Computed values

V2Co3Pt3 (Pmmm) was studied in r²SCAN, where its E above hull equals 59 meV/atom, its E_coh equals 5.41 eV per atom, its density of states at the Fermi energy equals 0.70 per eV per atom, its Sommerfeld parameter γ from the bare DOS at EF equals 13.12 mJ/(mol K²), its crystallographic density Dx equals 13.68 g/cm3 and its E_form (SOC) equals -0.336 eV per atom.